At the r2SCAN+rVV10 level, europium hydroxide (P21/m) shows a ρ of 5.23 g/cm^3 and a cohesive energy E_c of 4.43 eV/atom. In the lab, Eu(OH)3 (P63/m) shows a density of 5.37 g/cm³.

At the PBE level, Cs4RbMnS4 (I222) shows a ρ of 3.29 g/cm^3 and a cohesive energy E_c of 2.96 eV/atom.

At the r2SCAN+D4 level, IrO(OH) (Pmn21) shows a ρ of 11.15 g/cm^3 and a formation energy ΔE_cp relative to the most competing phases of 110 meV atom⁻¹.

According to r2SCAN, SrPt4Ge4 (P42/nmc) has a ρ of 11.29 g/cm^3, a formation energy ΔE_cp relative to the most competing phases of 94 meV atom⁻¹, a cohesive energy E_c of 5.03 eV/atom and a DOS(E_F) of 0.42 per eV per atom.

At the r2SCAN level, CeAlSi (I41md) shows a ρ of 4.92 g/cm^3, a cohesive energy E_c of 4.77 eV/atom and a DOS(E_F) of 0.11 per eV per atom.

At the r2SCAN+U level, Ca2CoO4 (Fd-3m) shows a ρ of 3.66 g/cm^3 and a formation energy ΔE_cp relative to the most competing phases of 186 meV atom⁻¹.

At the r2SCAN+D4 level, AuAlSe2 (Ibam) shows a ρ of 6.51 g/cm^3 and a formation energy ΔE_cp relative to the most competing phases of -12 meV atom⁻¹.

According to r2SCAN+rVV10, AsTe4I (P3m1) has a ρ of 5.98 g/cm^3, a formation energy ΔE_cp relative to the most competing phases of 51 meV atom⁻¹ and a cohesive energy E_c of 2.43 eV/atom.

According to r2SCAN, Lu2YPt2 (P4/mbm) has a ρ of 12.19 g/cm^3, a formation energy ΔE_cp relative to the most competing phases of 57 meV atom⁻¹, a cohesive energy E_c of 5.96 eV/atom and a DOS(E_F) of 0.48 per eV per atom.

At the PBE level, Ti3Re3Si2B (P-62m) shows a ρ of 10.48 g/cm^3, a formation energy ΔE_cp relative to the most competing phases of -7 meV atom⁻¹, a cohesive energy E_c of 6.81 eV/atom and a DOS(E_F) of 0.53 per eV per atom.

According to PBE, HoPtSb (F-43m) has a ρ of 11.16 g/cm^3, a formation energy ΔE_cp relative to the most competing phases of -170 meV atom⁻¹ and a DOS(E_F) of 0.00 per eV per atom.

According to r2SCAN, CsLiCd5O6 (Cm) has a ρ of 5.97 g/cm^3, a formation energy ΔE_cp relative to the most competing phases of 70 meV atom⁻¹ and a cohesive energy E_c of 3.17 eV/atom.